{"compound": "RhAsSe3", "space_group": "C2/m", "method": "rev-vdW-DF2", "unit cell volume [Å³]": 451.6, "number of formula units Z": 4}
{"compound": "CoFe", "space_group": "No. 166", "method": "MEAM (force field)", "unit cell volume (hexagonal axes, Z = 3) [Å³]": 69.41}
{"compound": "InGaAl2N4", "space_group": "R-3m", "method": "DFT (r2SCAN)", "unit cell volume (hexagonal axes) [Å³]": 231.0, "number of formula units Z": 3, "volume per atom [Å³]": 9.625}
{"compound": "germanium", "space_group": "No. 96", "method": "DFT (r2SCAN)", "unit cell volume [Å³]": 250.8, "number of atoms in the cell": 12, "volume per atom [Å³]": 20.90}
{"compound": "CsNiO2", "space_group": "I-42d", "method": "PBE+U", "unit cell volume (Z = 4) [Å³]": 292.3}
{"compound": "KGaTe2", "space_group": "I4/mcm", "method": "DFT (r2SCAN)", "unit cell volume (16 atoms) [Å³]": 521.5}
{"compound": "La2C2Te", "space_group": "C2/c", "method": "DFT (r2SCAN)", "unit cell volume (20 atoms) [Å³]": 480.4, "volume per atom [Å³]": 24.02}
{"compound": "Ni3Pt", "space_group": "No. 225", "method": "DFT (LDA)", "remark": "doubtful", "unit cell volume [Å³]": 181.5, "number of atoms in the cell": 16, "volume per atom [Å³]": 11.34}
{"compound": "K2PbZnF6", "space_group": "No. 225", "method": "DFT (r2SCAN)", "unit cell volume [Å³]": 681.3, "number of atoms in the cell": 40}
{"compound": "PdGe2Te4", "space_group": "No. 166", "method": "r²SCAN+rVV10", "unit cell volume (hexagonal axes, 21 atoms) [Å³]": 557.6}
{"compound": "CsRbPbBrI3", "space_group": "No. 44", "method": "DFT (r2SCAN)", "unit cell volume (Z = 2) [Å³]": 706.4}
{"compound": "Hf5Nb3", "space_group": "Pm", "method": "PET-MAD-S 1.6 (machine-learned potential)", "unit cell volume [Å³]": 165.7, "number of atoms in the cell": 8}
{"compound": "Y5N3P2", "space_group": "No. 166", "method": "DFT (LDA)", "unit cell volume (hexagonal axes, 30 atoms) [Å³]": 499.4, "volume per atom [Å³]": 16.65}
{"compound": "Co2Sn", "space_group": "No. 194", "method": "DFT-PBEsol", "unit cell volume [Å³]": 79.40, "number of formula units Z": 2}
{"compound": "Ba4Pd", "space_group": "No. 221", "method": "hybrid DFT (HSE06)", "unit cell volume (5 atoms) [Å³]": 272.5, "volume per atom [Å³]": 54.51}
{"compound": "Mn8Cr", "space_group": "No. 139", "method": "PET-OMat-S (machine-learned potential)", "unit cell volume [Å³]": 202.1, "number of formula units Z": 2, "volume per atom [Å³]": 11.23}